Calculated properties

Within r2SCAN+rVV10, Y₆SnTe₂Se₃ (space group C2/m) is found to have a states at the Fermi level of 0.39 per eV per atom. V2CoIr2CuAl2 (space group P-4m2) was studied in r²SCAN, where its states at the Fermi level equals 0.28 per eV per atom. Within r²SCAN, La2Rh8As (space group Amm2) is found to have a states at the Fermi level of 1.00 per eV per atom. Sr₁₁In₇ (space group Fm3̄m) was studied in r²SCAN, where its states at the Fermi level equals 0.36 per eV per atom. Ti₃GaN (space group P4/mbm) was studied in r²SCAN, where its states at the Fermi level equals 0.58 per eV per atom. Within r²SCAN, CaPtSn2 (space group P21/m) is found to have a states at the Fermi level of 0.39 per eV per atom. Sr₃Ni₂As₃ (space group Cmcm) was studied in r²SCAN, where its states at the Fermi level equals 0.33 per eV per atom. La₂PdAl₃ (space group P6₃/mmc) was studied in r²SCAN, where its states at the Fermi level equals 0.57 per eV per atom. Within r²SCAN, RhAu₇ (space group Fm3̄m) is found to have a states at the Fermi level of 0.59 per eV per atom. ScTi3Zn4 (space group P4/mmm) was studied in r²SCAN, where its states at the Fermi level equals 0.33 per eV per atom. Pd₃Sn₂Te₂ (space group P2₁/c) was studied in r²SCAN, where its states at the Fermi level equals 0.36 per eV per atom. Y3FeGa3Sn2 (space group P-62m) was studied in r²SCAN, where its states at the Fermi level equals 0.29 per eV per atom. Ti₂PdZn₃ (space group Fmmm) was studied in r²SCAN, where its states at the Fermi level equals 0.69 per eV per atom. Within r²SCAN, V₃Fe₃C (space group Fd3̄m) is found to have a states at the Fermi level of 0.72 per eV per atom. BaCa₄Ag₅ (space group P4/mmm) was studied in r²SCAN, where its states at the Fermi level equals 0.72 per eV per atom. Within r²SCAN, Ta₅Cu₄Si₄ (space group I4/m) is found to have a states at the Fermi level of 0.25 per eV per atom.